Computed values

Task: estimate the r2SCAN result for NpCoC$_{2}$ (Amm2).
Answer: volume 12.4 Å^3/atom

Task: estimate the r2SCAN result for Ce$_{2}$Fe$_{17}$N$_{3}$ (R-3m).
Answer: volume 12.7 Å^3/atom

Q: What does r2SCAN+U give for K$_{4}$CuNp$_{3}$O$_{12}$ (I4/mmm)?
A: The volume is 14.8 Å^3/atom.

Q: What does r2SCAN+rVV10 give for CdMg$_{2}$Zn$_{2}$STe$_{4}$ (Cm)?
A: The volume is 29.3 Å^3/atom.